Computed values

1. UV2Al20 [No. 227], (110) surface plane, outermost layer half a layer of VAl, subsurface 2 Al: r2SCAN sphere-integrated magnetic moment of the topmost uranium atoms 2.29 μB